monoclinic Co₂Al₉ (space group P2₁/c, #14) by r2SCAN => unit cell volume (Z = 2) 323.2 Å³
eulytite-type BGO by vdW-DF-cx => unit cell volume 1154 Å³, number of atoms in the cell 76
Ag2Al3 (space group I4/mmm) by PBEsol => unit cell volume (10 atoms) 162.8 Å³
tetragonal W₂Ag₄CuNi (space group P4/nmm, #129) by PBEsol => unit cell volume 237.2 Å³, number of atoms in the cell 16, volume per atom 14.82 Å³
tetragonal LiAgAl₂Se₄ (space group I-42m, #121) by HSE06 => unit cell volume 379.9 Å³, number of atoms in the cell 16
orthorhombic BaSrZr₂O₆ (space group Cmmm, #65) by PBE => unit cell volume (20 atoms) 294.1 Å³
monoclinic Ge₃Si₃N₈ (space group C2, #5) by LDA => unit cell volume 286.2 Å³, number of atoms in the cell 28, volume per atom 10.22 Å³
trigonal CuSnP (space group P3m1, #156) by r2SCAN+rVV10 => unit cell volume 1338 Å³, number of formula units Z 24, volume per atom 18.58 Å³
monoclinic Ge₆Se₅Te (space group C2/m, #12) by PBEsol => unit cell volume (Z = 2) 532.6 Å³
Ca4Ni3V(P2O7)4 (space group P1) by r2SCAN+U => unit cell volume 501.2 Å³, number of atoms in the cell 44, volume per atom 11.39 Å³
orthorhombic ScVO₄ (scandium vanadate) (space group Cmcm, #63) by r2SCAN => unit cell volume 314.3 Å³, number of atoms in the cell 24
tetragonal CaPbSe₂ (space group P4/mmm, #123) by PBEsol => unit cell volume 108.4 Å³, number of formula units Z 1